KMg4PAs2 (P4/mmm) by GGA-PBEsol (remark: doubtful) => static dielectric constant ε0 17.0
BaMnTeO6 (P312) by r2SCAN, with HSE06's ε∞ => static dielectric constant ε0 10.8
GaAlPAs (Pmm2), external pressure of 3 GPa by GGA-PBEsol => static dielectric constant ε0 12.1
CoAl3O6 (R3) by r²SCAN => static dielectric constant ε0 9.7
NiTi3Sn2(PO4)6 (R3) by r2SCAN+U and HSE06 => static dielectric constant ε0 12.4
CdZn3SeTe3 (Amm2), -0.5% (010) biaxial strain by GGA-PBEsol (remark: doubtful) => static dielectric constant ε0 11.5
hexagonal Na3Sb (P63/mmc) by r2SCAN and r2SCAN+rVV10 => static dielectric constant ε0 12.3
Mg2Sn2GeO8 (C2) by GGA-PBEsol => static dielectric constant ε0 10.0